First-principles data

Compound & Symmetry & Functional & Remark & Result \\
\hline
Sc2HfGe2 & P4/mbm & r2SCAN meta-GGA & - & EFG Vzz (Sc) 0.94 ×10²¹ V/m²; EFG asymmetry (Sc) 0.16; magnitude of the Sc quadrupole coupling constant 5.03 MHz; Sc NQR frequency ν_NQR (highest line) 1.07 MHz; EFG Vzz (Hf) 12.4 ×10²¹ V/m²; EFG asymmetry (Hf) 0.00 \\
SrWF6 & R-3m & DFT-LDA & doubtful: the cell is unstable against strain in DFT & K0 99 GPa \\